Calculated properties

Hf2GeSiO8 [Pmmm] was studied in DFT-PBE, where its cell volume equals 130.8 Å³, its number of formula units Z equals 1 and its volume per atom equals 10.90 Å³.
Hf4FeN2 [Cmcm] was studied in DFT (r2SCAN), where its cell volume equals 404.9 Å³, its number of formula units Z equals 4 and its volume per atom equals 14.46 Å³.
Within MACE-MPA-0+D3(BJ) (machine-learned potential), ordered Hf0.5Zr0.5O2 [I41/a] is found to have a cell volume of 271.5 Å³, a number of atoms in the cell of 24 and a volume per atom of 11.31 Å³.
Within vdW-DF, Sc3CuNi2 [P4/mmm] is found to have a cell volume of 99.22 Å³ and a number of formula units Z of 1.
Ni7As [Fm-3m] was studied in DFT-PBE, where its cell volume equals 358.7 Å³ and its number of atoms in the cell equals 32.
Ru2SiO7 [C2/c] was studied in r²SCAN+rVV10, where its cell volume equals 381.2 Å³ and its number of atoms in the cell equals 40.
WCrO4 [Cmmm] was studied in PBE+U, where its cell volume equals 135.2 Å³, its number of atoms in the cell equals 12 and its volume per atom equals 11.27 Å³.
Within DFT (r2SCAN), PdInSb4 [P4/mmm] is found to have a cell volume (6 atoms) of 166.2 Å³ and a volume per atom of 27.70 Å³.
anti-NiAs-type NbN was studied in DFT (r2SCAN), where its cell volume (Z = 2) equals 42.62 Å³.
Within DFT (r2SCAN), Hf2CuSi2 [P4/mbm] is found to have a cell volume of 160.0 Å³, a number of formula units Z of 2 and a volume per atom of 16.00 Å³.
Ti5Fe4Rh [P4/mmm] was studied in AM05, where its cell volume (10 atoms) equals 127.3 Å³.
Within DFT (r2SCAN), HfNi4Au [F-43m] is found to have a cell volume of 307.9 Å³ and a number of formula units Z of 4.
Na2MgCl4 [Cmmm] was studied in DFT (r2SCAN), where its cell volume (Z = 2) equals 336.6 Å³.
CsCoS2 [Immm] was studied in hybrid DFT (HSE06), where its cell volume (Z = 4) equals 489.5 Å³.
TlNbO4 [C2/c] was studied in DFT (r2SCAN), where its cell volume (24 atoms) equals 306.7 Å³ and its volume per atom equals 12.78 Å³.
Within HSE03, Pb5Si3Ge2 [Cm] is found to have a cell volume of 607.7 Å³ and a number of formula units Z of 2.